DFT results

1. tetragonal Ti$_3$RhCo$_2$ intermetallic (P4/mmm): MACE-MPA-0 (machine-learned potential) cell volume V 82.97 Å³, number of atoms in the cell 6
2. monoclinic Cu2 S2 Si1 Te2 Zn1 (C2): DFT (r2SCAN) cell volume V (16 atoms) 350.1 Å³
3. tetragonal lanthanum iron germanide (LaFe$_2$Ge$_2$) (I4/mmm): RPBE cell volume V (10 atoms) 178.5 Å³
4. monoclinic Ta$_3$W$_6$Mo intermetallic (P2$_1$/m): DFT (r2SCAN) cell volume V (20 atoms) 327.8 Å³, volume per atom 16.39 Å³
5. BaPd2As2 (P4/mmm): PBE+U cell volume V (5 atoms) 112.4 Å³
6. cubic sodium lithium chloride (Na$_3$LiCl$_4$) (P$\bar{4}$3m): MACE-MPA-0 (machine-learned potential) cell volume V 226.8 Å³, number of atoms in the cell 8
7. orthorhombic copper manganese chromium oxide (CuMnCrO$_4$) (Imma): r2SCAN+U cell volume V (Z = 4) 288.4 Å³, volume per atom 10.30 Å³
8. monoclinic manganese titanium oxide (MnTi$_{23}$O$_{48}$) (Cm): r2SCAN+U cell volume V 1715 Å³, number of formula units Z 2
9. orthorhombic cesium potassium platinum phosphide (CsKPtP$_2$) (Cmcm): r2SCAN+rVV10 cell volume V 553.2 Å³, number of formula units Z 4
10. monoclinic Li2 Mo1 O6 Te1 (P2$_1$/c): rev-vdW-DF2 cell volume V (40 atoms) 488.0 Å³
11. trigonal O15 P4 Sb2 (P$\bar{3}$): r2SCAN+rVV10 cell volume V (Z = 1) 264.6 Å³
12. face-centered cubic Ru: TPSS cell volume V (4 atoms) 54.28 Å³
13. tetragonal As2 In4 P1 Sb1 (P$\bar{4}$2m): LAK cell volume V (8 atoms) 247.3 Å³
14. tetragonal Co1 Ge1 Ni1 Si1 (P4mm): DFT-LDA cell volume V 46.32 Å³, number of atoms in the cell 4
15. monoclinic calcium manganese nitride (Ca$_2$MnN$_2$) (C2/m): DFT (r2SCAN) cell volume V 311.8 Å³, number of atoms in the cell 20
16. tetragonal ScZrRuCo intermetallic (P4mm): HISS cell volume V (4 atoms) 64.45 Å³